Simulation summary

We ran r2SCAN on ScTaRh6 (Fm-3m) (remark: metallic, and in good metals electrons carry most of the heat) and found that its bulk over shear modulus is 1.85, its longitudinal sound speed is 5.94 km/s, its transverse sound speed is 3.33 km/s, its mean sound speed is 3.71 km/s, its Debye temperature is 452 K and its minimum lattice thermal conductivity is 1.2 W/(m K).
When SnHgCu2S2Te2 (Fmm2) is calculated with MS-PBEl, the density of states within about 0.2 eV of the Fermi level is 0.101 states/eV per atom.
When Mn2EuAs2 (P-3m1) is calculated with r2SCAN, the nearest neighbours (Mn–As) is 2.52 Å and the nearest neighbours (Eu–As) is 3.09 Å.
We ran r2SCAN on IrNi3La2 (R-3m) and found that its wavelength (dip in reflectance) is 550 nm and its reflectance (dip in reflectance) is 49 %.